Computed values

monoclinic PdTeO3 (No. 11)
functional: r2SCAN+rVV10 and r2SCAN
conduction-band Fröhlich electron–phonon coupling constant: 1.04
binding energy of the electron polaron: 48 meV
electron polaron effective mass: 0.81 mₑ
Fröhlich electron-phonon coupling parameter for holes: 1.59
stabilisation energy of the hole polaron: 77 meV
hole effective mass including the polaron correction: 2.2 mₑ

C2H3N (Cmc21)
functional: r2SCAN+rVV10
root mean square displacement (RMSD) of N along the crystallographic a axis at 298 K: 0.216 Å
root-mean-square displacement of nitrogen atoms along b at 298 K: 0.190 Å
rms displacement of N along c at 298 K: 0.195 Å

trigonal CsLiZnF6 (No. 163)
functional: r2SCAN
E_f: -2.17 eV atom⁻¹

monoclinic In3AsP2 (No. 9), point defect V_In, on the 4a site, fractional coordinates 0.01, 0.41, 0.01
functional: r2SCAN+rVV10 with HSE06 band edges
zero-phonon line for hole capture in charge state -3: 0.76 eV
relaxation energy for hole capture in charge state -3: 0.08 eV
emission maximum assuming radiative hole capture by a center of charge -3: 0.68 eV
spectral width of the emission at T = 300 K (h⁺ capture, initial q = -3): 0.15 eV

trigonal Hf3C2N (No. 164)
functional: SevenNet-0 (machine-learned potential)
V/N: 12.3 Å^3/atom

monoclinic Cs2BeO2 (No. 12)
functional: r2SCAN shifted to the HSE06 gap
refractive index n for 589 nm light polarised at 15° to the c axis: 1.71
refractive index at 589 nm for light polarized along b: 1.72
refractive index at 589 nm in a direction 59° from the a axis: 1.81

hexagonal Sb2O3 (No. 186), at 8 gigapascals
functional: MS-B86bl
direction-averaged hole mass mh (harmonic mean): 0.772 mₑ

monoclinic Ti2Pt2SnSi (No. 6), point defect C_Si, on the 1a site, fractional coordinates 0.25, 0, 0.24
functional: r2SCAN with HSE06 band edges
trap level Et − Ev (0/2−): 0.96 eV
trap depth Ec − Et (0/2−): 0.47 eV
trap level Et − Ev (2−/3−): 1.13 eV
trap depth Ec − Et (2−/3−): 0.30 eV

tetragonal Sc5HfAg4 (No. 123)
functional: r2SCAN
calculated Eg (with SOC): 0.00 eV

tetragonal Zr12CuIn3 (No. 123)
functional: r2SCAN
E_f: -0.20 eV atom⁻¹

monoclinic FeO2Cl (No. 12)
functional: r2SCAN
V/N: 12.9 Å^3/atom

triclinic KFeAs2O7 (No. 2)
functional: r2SCAN+U shifted to the HSE06 gap
refractive index at 589 nm in a direction 11° from the a axis: 1.79
index of refraction at 33° to the b-axis for a wavelength of 589 nm: 1.81
refractive index n for 589 nm light polarised at 28° to the c axis: 1.81